{"formula": "Ag2ZnSiTe4", "sg": "I-4", "xc": "PET-OMat-S (machine-learned potential)", "volume of the unit cell [Å³]": 491.6, "number of atoms in the cell": 16}
{"formula": "GaScTeO6", "sg": "P42nm", "xc": "r2SCAN+rVV10", "volume of the conventional unit cell (18 atoms) [Å³]": 198.0}
{"formula": "SnGeSi2O8", "sg": "Pm", "xc": "MACE-MPA-0+D3(BJ) (machine-learned potential)", "unit cell volume (12 atoms) [Å³]": 112.7, "volume per atom [Å³]": 9.392}
{"formula": "intermetallic Ta2TiNb12", "sg": "I4/m", "xc": "HSE03", "unit cell volume (Z = 2) [Å³]": 534.4}
{"formula": "lead cadmium sulfide (PbCdS2)", "sg": "P-6m2", "xc": "LDA", "cell volume V [Å³]": 231.7, "number of formula units Z": 2, "volume per atom [Å³]": 28.96}
{"formula": "Cd2SSe", "sg": "P3m1", "xc": "revTPSS", "volume of the conventional unit cell [Å³]": 109.6, "number of formula units Z": 1}
{"formula": "C5H4N2O3Se2", "sg": "P-1", "xc": "r2SCAN+rVV10", "unit cell volume (32 atoms) [Å³]": 367.7}
{"formula": "CdInGaSe2Te2", "sg": "C2", "xc": "PBEsol", "unit cell volume (14 atoms) [Å³]": 422.4, "volume per atom [Å³]": 30.18}
{"formula": "Sr3PdO4", "sg": "Pmm2", "xc": "r2SCAN", "unit cell volume (Z = 2) [Å³]": 253.0, "volume per atom [Å³]": 15.81}
{"formula": "thallium protactinium oxide (TlPaO3)", "sg": "Pm-3m", "xc": "PBEsol", "conventional cell volume (Z = 1) [Å³]": 82.50, "volume per atom [Å³]": 16.50}
{"formula": "ruthenium copper silicide (Ru3Cu2Si5)", "sg": "R-3m", "xc": "r2SCAN", "unit cell volume (hexagonal axes) [Å³]": 373.6, "number of formula units Z": 3, "volume per atom [Å³]": 12.45}
{"formula": "intermetallic Ti4WRu", "sg": "P4/mmm", "xc": "PBEsol", "cell volume [Å³]": 92.43, "number of atoms in the cell": 6}
{"formula": "WSeTe", "sg": "C2/m", "xc": "optB88-vdW", "unit-cell volume [Å³]": 292.4, "number of atoms in the cell": 12, "volume per atom [Å³]": 24.37}
{"formula": "GeSiF6", "sg": "Fmmm", "xc": "r2SCAN+rVV10", "unit cell volume [Å³]": 496.3, "number of formula units Z": 4, "volume per atom [Å³]": 15.51}
{"formula": "YNi5", "sg": "P6/mmm", "xc": "LDA", "unit cell volume [Å³]": 75.55, "number of formula units Z": 1}
{"formula": "KGeBrF2", "sg": "P21/m", "xc": "r2SCAN+rVV10", "cell volume [Å³]": 232.5, "number of atoms in the cell": 10}
{"formula": "ReLiO2F4", "sg": "P-421m", "xc": "r2SCAN+rVV10", "unit cell volume [Å³]": 189.0, "number of formula units Z": 2}
{"formula": "intermetallic Y3Co8Ni", "sg": "R-3m", "xc": "r2SCAN", "unit cell volume (hexagonal axes) [Å³]": 529.2, "number of formula units Z": 3}
{"formula": "Al2GaB2N5", "sg": "Imm2", "xc": "HSE06", "cell volume [Å³]": 171.2, "number of atoms in the cell": 20}
{"formula": "barium calcium thorium oxide (BaCaTh2O6)", "sg": "Pmc21", "xc": "r2SCANh", "unit cell volume (20 atoms) [Å³]": 339.2}
{"formula": "tungsten zinc selenide (W2ZnSe4)", "sg": "Fd-3m", "xc": "HSE06", "volume of the unit cell [Å³]": 1167, "number of atoms in the cell": 56}
{"formula": "lithium manganese fluoride (Li2MnF4)", "sg": "Cmmm", "xc": "r2SCAN", "cell volume V (Z = 2) [Å³]": 153.9, "volume per atom [Å³]": 10.99}
{"formula": "tungsten chromium silicide (W2Cr3Si)", "sg": "R-3m", "xc": "r2SCAN", "volume of the conventional unit cell (hexagonal axes, 18 atoms) [Å³]": 231.7, "volume per atom [Å³]": 12.87}
{"formula": "zinc oxide (ZnO)", "sg": "P4/nmm", "xc": "r2SCAN+rVV10", "unit cell volume [Å³]": 52.48, "number of atoms in the cell": 4}
{"formula": "WO2Cl2", "sg": "Cc", "xc": "r2SCAN+rVV10", "cell volume V (Z = 4) [Å³]": 412.4}
{"formula": "bismuth selenide (BiSe)", "sg": "P21/c", "xc": "r2SCAN+D4", "remark": "doubtful: it relaxed to a cell whose proportions differ from the given one's by over 8%", "cell volume V (Z = 4) [Å³]": 257.6}
{"formula": "CoB2", "sg": "Pmmn", "xc": "MS-B86bl", "cell volume [Å³]": 46.31, "number of formula units Z": 2, "volume per atom [Å³]": 7.719}
{"formula": "intermetallic LaCu2Ga3", "sg": "P6/mmm", "xc": "r2SCAN+SOC", "volume of the unit cell (Z = 1) [Å³]": 103.6}
{"formula": "Zr3GeN", "sg": "Cmcm", "xc": "r2SCAN", "unit cell volume [Å³]": 337.8, "number of formula units Z": 4}
{"formula": "TaSbO5", "sg": "Cmcm", "xc": "PET-OMat-S (machine-learned potential)", "unit cell volume [Å³]": 525.8, "number of atoms in the cell": 28}
{"formula": "intermetallic Ir3Ga", "sg": "I4/mcm", "xc": "PET-OMAD-S (machine-learned potential)", "unit cell volume [Å³]": 224.7, "number of atoms in the cell": 16}
{"formula": "iron tungsten nitride (FeWN2)", "sg": "P63/mmc", "xc": "r2SCAN", "cell volume [Å³]": 78.56, "number of atoms in the cell": 8}